PW91 run on α-Zr (P63/mmc) finished: ρ0λ within the basal plane = 15.05 10⁻¹⁶ Ω m², c-axis resistivity scaling figure of merit (ρ0λ) = 9.375 10⁻¹⁶ Ω m²
DFT (r2SCAN) run on Ag (Fm-3m), -0.75% biaxial strain in the (001) plane finished: ρ0λ within the basal plane = 8.461 10⁻¹⁶ Ω m², c-axis resistivity scaling figure of merit (ρ0λ) = 8.415 10⁻¹⁶ Ω m², strain energy Es = 0.355 meV atom⁻¹, avg. in-plane stress (+ = tension) = -0.530 GPa
DFT-PBEsol run on tetragonal TiCd (#129), (001) biaxial strain, ε∥ = +3%, ε⊥ = 0 finished: ρ0λ within the basal plane = 14.27 10⁻¹⁶ Ω m², c-axis resistivity scaling figure of merit (ρ0λ) = 18.32 10⁻¹⁶ Ω m², avg. in-plane stress (+ = tension) = 5.757 GPa
DFT-PBEsol run on infinite-layer CaCuO2 finished: ρ0λ within the basal plane = 12.27 10⁻¹⁶ Ω m², c-axis resistivity scaling figure of merit (ρ0λ) = 851.2 10⁻¹⁶ Ω m²
DFT (r2SCAN) run on α-Ti (P63/mmc), -1.2% biaxial strain in the (0001) plane finished: ρ0λ within the basal plane = 13.69 10⁻¹⁶ Ω m², c-axis resistivity scaling figure of merit (ρ0λ) = 10.22 10⁻¹⁶ Ω m², strain energy Es = 3.284 meV atom⁻¹, avg. in-plane stress (+ = tension) = -2.674 GPa
DFT-PBEsol run on L10 AuCu (#123), (001) biaxial strain, ε = +1.5% finished: ρ0λ within the basal plane = 7.343 10⁻¹⁶ Ω m², c-axis resistivity scaling figure of merit (ρ0λ) = 8.623 10⁻¹⁶ Ω m², avg. in-plane stress (+ = tension) = 1.229 GPa
DFT-PBEsol run on hexagonal NbC2 (#191) finished: ρ0λ within the basal plane = 4.368 10⁻¹⁶ Ω m², c-axis resistivity scaling figure of merit (ρ0λ) = 4.020 10⁻¹⁶ Ω m²
DFT (r2SCAN) run on trigonal CuRh (#164) finished: ρ0λ within the basal plane = 6.236 10⁻¹⁶ Ω m², c-axis resistivity scaling figure of merit (ρ0λ) = 7.998 10⁻¹⁶ Ω m²
DFT-PBEsol run on hexagonal WC (P-6m2), -2.4% uniaxial strain along [0001] finished: ρ0λ within the basal plane = 19.32 10⁻¹⁶ Ω m², c-axis resistivity scaling figure of merit (ρ0λ) = 31.50 10⁻¹⁶ Ω m², strain energy Es = 17.88 meV atom⁻¹, tension-positive uniaxial stress = -23.39 GPa
DFT-PBE run on bcc V, (001) biaxial strain, ε = +0.5% finished: ρ0λ within the basal plane = 3.533 10⁻¹⁶ Ω m², c-axis resistivity scaling figure of merit (ρ0λ) = 3.490 10⁻¹⁶ Ω m², strain energy Es = 0.410 meV atom⁻¹, avg. in-plane stress (+ = tension) = 1.127 GPa
DFT-PBEsol run on hexagonal LaCu2 (#191), +0.8% uniaxial strain parallel to [0001] finished: ρ0λ within the basal plane = 9.653 10⁻¹⁶ Ω m², c-axis resistivity scaling figure of merit (ρ0λ) = 15.47 10⁻¹⁶ Ω m², strain energy Es = 0.313 meV atom⁻¹, tension-positive uniaxial stress = 0.394 GPa
DFT (r2SCAN) run on epsilon-ZrH2 (I4/mmm), at 4 GPa finished: ρ0λ within the basal plane = 19.78 10⁻¹⁶ Ω m², c-axis resistivity scaling figure of merit (ρ0λ) = 18.22 10⁻¹⁶ Ω m²